Computed values

Formula  Space group  Method  Result
UNiB4  I4/mmm  r²SCAN  volume of the conventional unit cell 478.6 Å³; number of formula units Z 8
Mn5MoO8  C2  PBE+U  volume of the conventional unit cell (56 atoms) 704.5 Å³; volume per atom 12.58 Å³
CaNdCo2  R3m  r²SCAN  volume of the conventional unit cell (hexagonal axes) 301.1 Å³; number of formula units Z 3
thortveitite-type Sc2Ge2O7  C2/m  HSE06  volume of the conventional unit cell 273.9 Å³; number of formula units Z 2
Rb3TaS4  Pnma  HSE06  volume of the conventional unit cell 1066 Å³; number of atoms in the cell 32
NaCaBiI6  P312  vdW-DF-cx  volume of the conventional unit cell 358.3 Å³; number of atoms in the cell 9
Al5Nb3O12  Cmcm  r²SCAN+rVV10  volume of the conventional unit cell 797.6 Å³; number of atoms in the cell 80
Cs3TlCl6  Fm-3m  PBEsol  volume of the conventional unit cell 1518 Å³; number of atoms in the cell 40; volume per atom 37.94 Å³
AlHf2O3  P-1  r²SCAN  volume of the conventional unit cell (Z = 12) 950.4 Å³
CaSn2O3  P4/nmm  LDA  volume of the conventional unit cell (Z = 2) 190.6 Å³; volume per atom 15.88 Å³
Nb6MoW3  Amm2  SG4  volume of the conventional unit cell (20 atoms) 333.3 Å³; volume per atom 16.66 Å³
Ga4Al2PSb5  P3m1  r²SCAN  volume of the conventional unit cell (Z = 1) 331.3 Å³
Au2NiSn  Fm-3m  r²SCAN  volume of the conventional unit cell 270.0 Å³; number of atoms in the cell 16
rock-salt GeS  Fm-3m  PBEsol0  volume of the conventional unit cell (Z = 4) 149.8 Å³; volume per atom 18.72 Å³
WCo5  P-62m  PET-OMat-S (machine-learned potential)  volume of the conventional unit cell 67.95 Å³; number of formula units Z 1; volume per atom 11.32 Å³
BiPd  P63/mmc  PET-MAD-S 1.6 (machine-learned potential)  volume of the conventional unit cell 90.54 Å³; number of formula units Z 2
CoRhNbO6  P42nm  r²SCAN+U  volume of the conventional unit cell 185.4 Å³; number of formula units Z 2
LaAuSb2  P4/nmm  PBEsol  volume of the conventional unit cell (Z = 2) 202.1 Å³
V4SiSe4S4  I-4m2  r²SCAN+rVV10  volume of the conventional unit cell 490.1 Å³; number of atoms in the cell 26
WP (tungsten phosphide)  F-43m  PBEsol  volume of the conventional unit cell 154.9 Å³; number of atoms in the cell 8; volume per atom 19.36 Å³
MnSbO4  Cmmm  r²SCAN+U  volume of the conventional unit cell (Z = 2) 136.7 Å³
Zr4PtIn3  P4/mmm  optPBE-vdW  volume of the conventional unit cell 171.5 Å³; number of formula units Z 1; volume per atom 21.44 Å³
NaPa9  C2/m  r²SCAN  volume of the conventional unit cell 1005 Å³; number of formula units Z 4
In2Sb2SeSTe4  P2/m  r²SCAN+D3(BJ)  volume of the conventional unit cell 294.6 Å³; number of formula units Z 1; volume per atom 29.46 Å³
Re7NiSi8  R3  r²SCAN  volume of the conventional unit cell (hexagonal axes, 48 atoms) 640.8 Å³
SrNiO2  Cmcm  r²SCAN+U+rVV10  volume of the conventional unit cell 218.2 Å³; number of formula units Z 4
ordered In0.2Al0.8P  R3m  MS0  volume of the conventional unit cell (hexagonal axes) 647.0 Å³; number of atoms in the cell 30
Li2Pd  R3m  PBE  volume of the conventional unit cell (hexagonal axes) 141.8 Å³; number of atoms in the cell 9
Y2ScInN4  Pmmm  HSE06  volume of the conventional unit cell 106.4 Å³; number of atoms in the cell 8; volume per atom 13.30 Å³
InGaNAs  P3m1  PBEsol  volume of the conventional unit cell 226.2 Å³; number of atoms in the cell 12; volume per atom 18.85 Å³
Rb2LiAuH6  I4/mmm  MACE-MPA-0 (machine-learned potential)  volume of the conventional unit cell (20 atoms) 328.5 Å³
Xe  P63/mmc  HSE06+D3  volume of the conventional unit cell 143.6 Å³; number of atoms in the cell 2